Calculated properties

We ran a learned potential (on structures that it relaxed and DFT didn't) on Ni2NbBO6 (space group Pnma) (ion: Cu, by: interstitial, directions: 1) and found that its migration barrier for interstitial Cu along the easiest path, by a learned potential is 0.927 eV.